{"formula": "Se3 Y4 Zn1", "sg": "I4/mmm", "xc": "r2SCAN", "real part of the dielectric function at 633 nm": 0.09, "imaginary relative permittivity (2nk) at 633 nm": 9.4}
{"formula": "KPdPaTe3", "sg": "Cmcm", "xc": "r2SCAN+rVV10 shifted to the HSE06 gap", "calculated absorption edge offset above Eg [eV]": 0.40, "E_onset (direct absorption, α = 10/μm) [eV]": 1.77, "direct contribution to the absorption coefficient at 589 nm [per μm]": 30, "ideal PCE at 0.5 μm absorber thickness (direct transitions only) [%]": 22.2}
{"formula": "MoPt2-type VPt2", "case": "(001) surface plane, top layer Pt, then V", "xc": "r2SCAN", "local magnetic moment of the topmost V atoms [Bohr magnetons]": 1.61}
{"formula": "C17H18N2OS", "sg": "P-1", "xc": "HSE06", "calculated minimum direct energy gap [eV]": 3.84, "calculated band gap with SOC [eV]": 3.83}
{"formula": "Al2 Au2 Sm1", "sg": "P4/nmm", "case": "(112) surface plane, top layer AuAl, then Sm2Au2Al2", "xc": "r2SCAN", "surface energy σ [J/m2]": 1.24}
{"formula": "C1 In1 V2", "sg": "R-3m", "xc": "r2SCAN", "ε″ (interband, 0.5 eV)": 66, "ε″ (interband, 0.75 eV)": 37, "ε″ (interband, 1 eV)": 32, "ε″ (interband, 1.25 eV)": 24, "ε″ (interband, 1.5 eV)": 22, "ε″ (interband, 2 eV)": 24}
{"formula": "eta-UO3", "xc": "r2SCAN", "U phonon band center [cm^-1]": 149, "O phonon band center [cm^-1]": 388}
{"formula": "Hf1 Pd7", "sg": "Fm-3m", "case": "under 3 GPa pressure", "xc": "LDA", "atomic volume [Å^3/atom]": 14.4}
{"formula": "S1 V1", "sg": "Cmcm", "case": "(010) surface plane, top layer S, then 2 V, from the bulk band edges", "xc": "HSE06", "E_vac − E_VBM [eV]": 5.95}
{"formula": "Mg1 O6 Ti3", "sg": "R-3", "xc": "r2SCAN+U", "hull distance [meV per atom]": 79, "ρ [g/cm^3]": 4.03}
{"formula": "LaNiIO6", "sg": "P312", "case": "at 600 K", "xc": "r2SCAN", "Λ_median of heat-carrying phonons [nm]": 14, "median speed of heat-carrying phonons [km s⁻¹]": 2.9, "τ_median of heat-conducting phonons [ps]": 4.5}
{"formula": "Ca1 Mn1 O3", "sg": "R-3", "xc": "r2SCAN+U", "in-plane (ab) hole effective mass [m_0]": 4.8, "effective mass of holes in the c direction [m_0]": 7.0}
{"formula": "Ag2ZnMnO4", "sg": "P2/m", "xc": "r2SCAN+U and HSE06", "maximum polar LO phonon wavenumber [cm^-1]": 679}
{"formula": "Cl8 Co2 Cs1 Sc1", "sg": "C2/m", "xc": "r2SCAN+U+rVV10", "hull distance [meV per atom]": 82, "ρ [g/cm^3]": 2.87}
{"formula": "O3 W1", "sg": "Pbcn", "case": "hole transport", "xc": "r2SCAN + SOC", "maximum S²σ/τ at room temperature [×10¹⁰ W/(m K² s)]": 29, "maximum S²σ/τ at 600 K [×10¹⁰ W/(m K² s)]": 58, "maximum S²σ/τ at 900 K [×10¹⁰ W/(m K² s)]": 74}
{"formula": "Rh4ZnIn3", "sg": "P4/mmm", "xc": "r2SCAN", "ε″ (interband, 3 eV)": 9.9, "ε″ (interband, 5 eV)": 7.6}